{"compound": "Ca2Ga2O5", "space_group": "Ima2", "method": "r2SCANh", "unit cell volume [Å³]": 431.6, "number of atoms in the cell": 36}
{"compound": "hexagonal RbYbS2", "space_group": "#194", "method": "r²SCAN", "unit cell volume (Z = 2) [Å³]": 209.8}
{"compound": "tetragonal GeSiO4", "space_group": "#82", "method": "PBE", "conventional cell volume (12 atoms) [Å³]": 191.2, "volume per atom [Å³]": 15.94}
{"compound": "RbAgGaF5", "space_group": "Pmmm", "method": "LDA", "cell volume V (Z = 1) [Å³]": 123.7, "volume per atom [Å³]": 15.46}